Simulation summary

orthorhombic ZnSn2O5 in Cmcm, wavelength: 355, thickness: 2000, diameter: 80, bias: 5, gap: HSE06, bands: semilocal, electron mobility: 20, permittivity: 40, shift: -0.38 | a device simulation on DFT inputs (remark: with an input set by hand) | μn (photodiode): 20.0 cm²/Vs
orthorhombic copper(I) selenide (Cu2Se) in Pca2_1, wavelength: 980, thickness: 1500, diameter: 20, bias: 2, gap: HSE06, bands: hse06, electron mobility: 400 | a device simulation on DFT inputs (remark: with an input set by hand) | μn (photodiode): 400.0 cm²/Vs